Calculated properties

Calculations on Zr3RhGa3 [Cmcm] with r2SCAN meta-GGA yield a nearest neighbours (Rh–Ga) of 2.48 Å, a nearest neighbours (Ga–Ga) of 2.49 Å and a nearest neighbours (Zr–Ga) of 2.75 Å.

With r2SCAN meta-GGA, we obtain for Co3Si [Pm-3m] a nearest neighbours (Co–Co) of 2.49 Å and a nearest neighbours (Co–Si) of 2.49 Å.

With r2SCAN meta-GGA, we obtain for Li3CmSe3 [R-3] a nearest neighbours (Li–Se) of 2.56 Å and a nearest neighbours (Cm–Se) of 2.91 Å.

With r2SCAN meta-GGA, we obtain for LaMn2Si2 [I4/mmm] a nearest neighbours (Si–Si) of 2.49 Å, a nearest neighbours (Mn–Si) of 2.51 Å and a nearest neighbours (La–Si) of 3.22 Å.